trigonal Ba2CaS3 (space group P-3m1) / PET-OMat-S (machine-learned potential) / conventional cell volume 180.0 Å³ / number of formula units Z 1
InCu (space group Pmma) / r2SCAN+rVV10 / conventional cell volume (Z = 2) 67.30 Å³
rhombohedral CdHgSSe (space group R3m) / PBEsol / conventional cell volume (hexagonal axes) 322.3 Å³ / number of atoms in the cell 12
LaNbO4 (space group P4/nbm) / SevenNet-0 (machine-learned potential) / conventional cell volume (Z = 2) 171.2 Å³
tetragonal MgO6SrTi2 (space group I-42m) / PBEsol / conventional cell volume 218.9 Å³ / number of formula units Z 2
MgWSe4 (space group C2/c) / rVV10 / conventional cell volume 612.7 Å³ / number of formula units Z 4
rhombohedral SSeZn2 (space group R3m) / PBEsol / conventional cell volume (hexagonal axes, 12 atoms) 249.5 Å³ / volume per atom 20.79 Å³
cubic CdPdTi6 (space group Pm-3) / HISS / conventional cell volume (8 atoms) 132.5 Å³
CdMn2ZnTe4 (space group Pm) / PBE / conventional cell volume (8 atoms) 259.4 Å³
cubic potassium hexafluoronickelate(IV) (space group Fm-3m) / PBEsol / conventional cell volume 524.3 Å³ / number of atoms in the cell 36
HfTi2InB (space group P4/mmm) / HISS / conventional cell volume (5 atoms) 84.54 Å³
monoclinic Bi5Cd2In (space group Cm) / r2SCAN+rVV10 / conventional cell volume 473.3 Å³ / number of formula units Z 2 / volume per atom 29.58 Å³
trigonal Ca2Cl6Pb (space group P-31m) / PET-OMat-S+D3(BJ) (machine-learned potential) / conventional cell volume 258.6 Å³ / number of formula units Z 1
C49 titanium digermanide / PBE / conventional cell volume (12 atoms) 196.7 Å³
tetragonal Bi2Rh3Sc2 (space group I4/mmm) / r2SCAN / conventional cell volume 280.8 Å³ / number of formula units Z 2 / volume per atom 20.06 Å³
Mg2B2O5 (space group P21/c) / r2SCAN / conventional cell volume (Z = 4) 341.3 Å³ / volume per atom 9.480 Å³
orthorhombic Br2CdCs4Hg (space group Amm2) / HSEsol / conventional cell volume (16 atoms) 808.9 Å³
monoclinic Hf2S4SeTeZr (space group Cm) / PBE+D3(BJ) / conventional cell volume (Z = 2) 430.9 Å³
rhombohedral BBe2Br2KO3 (space group R32) / PBEsol / conventional cell volume (hexagonal axes, 27 atoms) 478.9 Å³
orthorhombic B2Co2Sc (space group Fddd) / PBEsol (remark: doubtful: it relaxed to a cell whose proportions differ from the given one's by over 8%) / conventional cell volume (Z = 8) 433.2 Å³
orthorhombic Ba3Bi2Li2NaSb (space group Amm2) / SevenNet-l3i5 (machine-learned potential) / conventional cell volume (18 atoms) 628.9 Å³
Cs2Na3Br5 (space group C2/m) / PET-MAD-S 1.6+D3(BJ) (machine-learned potential) / conventional cell volume 679.8 Å³ / number of formula units Z 2
orthorhombic Ag2S4SnZn (space group I222) / PBEsol / conventional cell volume 343.3 Å³ / number of formula units Z 2
rhombohedral Bi2FeMnO6 (space group R-3) / PBEsol / conventional cell volume (hexagonal axes, Z = 3) 346.5 Å³ / volume per atom 11.55 Å³
hexagonal BeSiSr (space group P63/mmc) / r2SCAN / conventional cell volume (6 atoms) 129.7 Å³
tetragonal Nb2ScZn (space group P4/mmm) / PBEsol / conventional cell volume (4 atoms) 69.54 Å³
hexagonal Al9CaMn2 (space group P6/mmm) / r2SCAN / conventional cell volume (12 atoms) 198.0 Å³
BaPt3Ga4 (space group P4/mmm) / HSE06 / conventional cell volume (Z = 1) 159.6 Å³ / volume per atom 19.94 Å³
orthorhombic CoGe2Ni (space group Pmc21) / r2SCAN / conventional cell volume (Z = 2) 104.7 Å³
monoclinic As3PRu2 (space group Pm) / PET-OMAD-S (machine-learned potential) / conventional cell volume 96.14 Å³ / number of atoms in the cell 6
rhombohedral HfN2Zr (space group R-3m) / r2SCAN / conventional cell volume (hexagonal axes) 142.1 Å³ / number of formula units Z 3
L12 Pd3Ti / r2SCAN / conventional cell volume 59.00 Å³ / number of formula units Z 1